rhombohedral Ti3IrS8 (R-3m, rhombohedral) / r²SCAN+rVV10 / real part of the dielectric function at 633 nm: 8.6 / ε″(633 nm): 6.6